Calculated properties

crystal	space group	theory	AFQMC atomization energy per atom [eV atom⁻¹]	fraction of the cohesive energy due to electron correlation [%]
F2 Sr2 Te1	I4/mmm	AFQMC on cohesion (with the RPA's size correction)	4.83	26
B3 O6 Sc1	C2	AFQMC on cohesion (with the RPA's size correction)	6.75	26
Mg5Se4S	Immm	AFQMC on cohesion (with the RPA's size correction)	3.69	33
Al1 O2 Rb1	Fd3̄m	AFQMC on cohesion (with the RPA's size correction)	5.28	31
Ca5 P8	C2/m	AFQMC on cohesion (with the RPA's size correction)	3.91	45